Calculated properties

We ran r2SCAN on Ga substituting for Si at the TiN(001)/Si(001) interface (1.35×10¹⁴ cm⁻²) (remark: an idealized interface; this method failed its lab check) and found that its segregation energy (from the interior of Si) is -1.21 eV and its shift of the electron barrier (doped less clean) is 0.12 eV. We ran PBEsol on orthorhombic Cd1 O4 Y2 (Cmcm) and found that its lowest optical phonon at the zone centre (negative if imaginary) is -47.04 cm⁻¹, its mean electronic relative permittivity is 4.803 and its long-wavelength refractive index (mean over directions) is 2.192. When trigonal Ag1 F6 Ir1 Na1 (P$\bar{3}$1c) is calculated with HSE06, the calculated band gap is 1.72 eV. We ran r²SCAN+rVV10 on monoclinic Cl1 In1 O3 Te1 (P2$_1$/c) and found that its energy above hull is 0.0 meV/atom, its cohesive energy is 3.97 eV/atom, its density is 5.51 g/cm³ and its formation energy with spin-orbit coupling is -1.461 eV/atom.